{"compound": "tantalum(V) oxide", "space_group": "Pmm2, #25", "method": "PBEsol", "conventional cell volume (Z = 2) [Å³]": 173.5, "volume per atom [Å³]": 12.39}
{"compound": "Sc4As3Sb", "space_group": "Cmmm", "method": "PET-OMAD-S (machine-learned potential)", "conventional cell volume [Å³]": 335.4, "number of atoms in the cell": 16}
{"compound": "Sr3Zn2P4", "space_group": "C2/m, #12", "method": "PET-MAD-S 1.6 (machine-learned potential)", "conventional cell volume [Å³]": 410.9, "number of formula units Z": 2}
{"compound": "CsAlP2S7", "space_group": "C2", "method": "r2SCAN+rVV10", "conventional cell volume (Z = 2) [Å³]": 546.5}
{"compound": "TiSSe", "space_group": "P63mc, #186", "method": "PBE+D3(BJ)", "conventional cell volume [Å³]": 118.3, "number of formula units Z": 2}
{"compound": "TaPbSe2", "space_group": "P-6m2, #187", "method": "SevenNet-l3i5 (machine-learned potential)", "conventional cell volume [Å³]": 99.28, "number of formula units Z": 1, "volume per atom [Å³]": 24.82}
{"compound": "Cu2TiF6", "space_group": "P42/mnm, #136", "method": "r2SCAN", "conventional cell volume [Å³]": 220.7, "number of formula units Z": 2}
{"compound": "Y6P3Te2S", "space_group": "C2/m", "method": "PET-OMAD-S (machine-learned potential)", "conventional cell volume (Z = 2) [Å³]": 567.5}
{"compound": "rock-salt cadmium(II) sulfide", "method": "r2SCAN", "conventional cell volume (8 atoms) [Å³]": 163.1}
{"compound": "Hf2SeBr5", "space_group": "Cm, #8", "method": "rev-vdW-DF2", "conventional cell volume (Z = 2) [Å³]": 472.5}
{"compound": "Ta2Pt", "space_group": "I4/mmm", "method": "AM05", "conventional cell volume (6 atoms) [Å³]": 99.09}
{"compound": "In4Sb3P", "space_group": "P-43m", "method": "PBEsol", "conventional cell volume [Å³]": 257.2, "number of atoms in the cell": 8}
{"compound": "Na2MnSnTe4", "space_group": "P-4, #81", "method": "PBEsol", "conventional cell volume (Z = 1) [Å³]": 276.8}
{"compound": "InBP2", "space_group": "P3m1, #156", "method": "PBE", "conventional cell volume [Å³]": 221.4, "number of formula units Z": 3}
{"compound": "Pb3Hf2O7", "space_group": "I4/mmm, #139", "method": "PBE", "conventional cell volume [Å³]": 367.8, "number of formula units Z": 2, "volume per atom [Å³]": 15.33}
{"compound": "TiPt2Se5Te", "space_group": "Cm, #8", "method": "BEEF-vdW", "conventional cell volume (18 atoms) [Å³]": 463.9}